PBE0 gives Ra₂LuNbO₆ [Fm3̄m, No. 225] a ΔE_f of -3.16 eV per atom.